First-principles data

crystal	method	unit cell volume (8 atoms) [Å³]
MnP-type CrP	PBEsol	93.85